Simulation summary

Task: estimate the G0W0@r2SCAN result for SbTe [Fm-3m].
Answer: τ_e at 2 eV (G₀W₀) 6.0 fs, inelastic mean free path of electrons at 2 eV from one-shot GW 8.7 nm, inelastic mean free path of electrons at 5 eV from one-shot GW 2.7 nm, inelastic lifetime τ of 2 eV holes in the G0W0 approximation 9.9 fs and inelastic mean free path (IMFP) of 2 eV holes from G₀W₀ 11.3 nm

Q: What does G0W0@r2SCAN give for the molybdenum sulfide Mo2S [P4/nmm]?
A: The τ_e at 2 eV (G₀W₀) is 5.4 fs, the inelastic mean free path of electrons at 2 eV from one-shot GW is 1.5 nm, the inelastic mean free path of electrons at 5 eV from one-shot GW is 0.9 nm, the inelastic lifetime τ of 2 eV holes in the G0W0 approximation is 7.5 fs and the inelastic mean free path (IMFP) of 2 eV holes from G₀W₀ is 3.0 nm.

Q: What does G0W0@r2SCAN give for the iridium silicide IrSi2 [Cmce] (start: r²SCAN)?
A: The τ_e at 2 eV (G₀W₀) is 13.9 fs, the inelastic mean free path of electrons at 2 eV from one-shot GW is 7.3 nm, the inelastic lifetime τ of 2 eV holes in the G0W0 approximation is 9.1 fs, the inelastic mean free path (IMFP) of 2 eV holes from G₀W₀ is 3.8 nm and the inelastic mean free path of electrons at 5 eV from one-shot GW is 1.9 nm.

Task: estimate the G0W0@r2SCAN result for Cu3Sn [P63/mmc].
Answer: τ_e at 2 eV (G₀W₀) 16.2 fs, inelastic mean free path of electrons at 2 eV from one-shot GW 14.4 nm, inelastic mean free path of electrons at 5 eV from one-shot GW 4.1 nm, inelastic lifetime τ of 2 eV holes in the G0W0 approximation 20.7 fs and inelastic mean free path (IMFP) of 2 eV holes from G₀W₀ 6.1 nm

Task: estimate the G0W0@r2SCAN result for LiZr4S7 [R3m] (start: r²SCAN).
Answer: τ_e at 2 eV (G₀W₀) 3.0 fs, inelastic mean free path of electrons at 2 eV from one-shot GW 0.9 nm, inelastic lifetime τ of 2 eV holes in the G0W0 approximation 15.7 fs, inelastic mean free path (IMFP) of 2 eV holes from G₀W₀ 4.7 nm and inelastic mean free path of electrons at 5 eV from one-shot GW 0.5 nm

Q: What does G0W0@r2SCAN give for ZrAu3 intermetallic [Pmmn]?
A: The τ_e at 2 eV (G₀W₀) is 6.0 fs, the inelastic mean free path of electrons at 2 eV from one-shot GW is 1.4 nm, the inelastic mean free path of electrons at 5 eV from one-shot GW is 0.9 nm, the inelastic lifetime τ of 2 eV holes in the G0W0 approximation is 9.1 fs and the inelastic mean free path (IMFP) of 2 eV holes from G₀W₀ is 4.3 nm.